Calculated properties

- Ti2Mn3Si (P6_3/mmc): PET-OMat-S (machine-learned potential) unit cell volume 152.7 Å³, number of atoms in the cell 12
- 4H-Ag (P6_3/mmc): DFT (r2SCAN) unit cell volume (4 atoms) 69.36 Å³, volume per atom 17.34 Å³